Computed values

| Formula | Space group | System | Method | Result |
|---|---|---|---|---|
| Cu2Tl3Br2Cl5 | I4/mmm | - | r2SCAN+rVV10 | Cu spin moment magnitude (with SOC) 0.44 Bohr magnetons |
| CuCdCr4Se8 | F-43m | - | DFT-r2SCAN | J_s 0.44 T; spin polarization at E_F 65 % |
| Ba2CuMgNi2F14 | P-1 | - | r2SCAN+U | Ba 5p electron count per atom (filled states) 6.0; DOS-weighted average of E − E_F over occupied Ba 5p states -9.85 eV; Cu 3d electron count per atom (filled states) 8.8; DOS-weighted average of E − E_F over occupied Cu 3d states -5.21 eV; Ni 3d electron count per atom (filled states) 8.0; DOS-weighted average of E − E_F over occupied Ni 3d states -2.92 eV |
| PtBa2LiO6 | Fm-3m | Co_{Pt} defect, 1 in 4 | DFT-r2SCAN | D(E) averaged from about 0.4 eV below to about 0.4 eV above E_F 0.456 states/eV per atom; spin polarisation in the vicinity of the Fermi level -68.22 %; net μ_spin per cell 13 Bohr magnetons; maximum local spin moment 1.638 Bohr magnetons |